Calculated properties

When NV (q = −1) in diamond is calculated with VASP (PBE), the fine-structure parameter D is 2973 MHz, the transverse anisotropy parameter E is 0.474 MHz, the contact hyperfine parameter a for ¹³C on site C1 is 95.8 MHz and the ¹³C hyperfine dipole–dipole term b at the C1 position is 26.5 MHz.